DFT results

formula, space group, system, functional, calculated smallest direct gap [eV]
AgLaOSe, P4/nmm, "(100)-oriented surface, 4.1 Å thick film", HISS, 2.329